First-principles data

Task: estimate the DFT-PBEsol result for Cd₂MoSiO₆ in Fm-3m, no. 225.
Answer: unit cell volume (Z = 4) 421.9 Å³ and volume per atom 10.55 Å³

Task: estimate the DFT-PBEsol result for the Ba-Ag-In compound BaAg₂In₂ in P4/nmm, no. 129.
Answer: unit cell volume (10 atoms) 259.7 Å³

Q: What does SCAN+rVV10 give for La₂SeSAt₂ in Cm, no. 8?
A: The conventional cell volume is 449.8 Å³ and the number of formula units Z is 2.

Q: What does LAK give for BaInGeH in P3m1?
A: The conventional cell volume is 101.4 Å³, the number of atoms in the cell is 4 and the volume per atom is 25.35 Å³.

Q: What does DFT-r2SCAN give for ScCrS3 in P6322?
A: The volume of the conventional unit cell is 191.6 Å³ and the number of formula units Z is 2.

Task: estimate the r2SCAN+rVV10 result for SrCdInSb₂ (strontium cadmium indium antimonide) in R-3m, no. 166.
Answer: cell volume (hexagonal axes, 30 atoms) 957.9 Å³ and volume per atom 31.93 Å³

Task: estimate the DFT (LDA) result for SnZrO₃ (tin zirconium oxide) in Pm-3m, no. 221.
Answer: volume of the conventional unit cell 68.77 Å³, number of atoms in the cell 5 and volume per atom 13.75 Å³

Task: estimate the DFT-PBEsol result for Rb₃Tl₇S₅ (rubidium thallium sulfide) in P1, no. 1.
Answer: unit cell volume (15 atoms) 459.3 Å³